Calculated properties

AuAgYCa in F-43m; r2SCAN; number of electrons in occupied 4d states per Y atom 2.3; centre of gravity of the occupied Y 4d states with respect to the Fermi energy -2.02 eV; number of electrons in occupied 4d states per Ag atom 9.8; centre of gravity of the occupied Ag 4d states with respect to the Fermi energy -5.21 eV; number of electrons in occupied 5d states per Au atom 9.7; centre of gravity of the occupied Au 5d states with respect to the Fermi energy -4.82 eV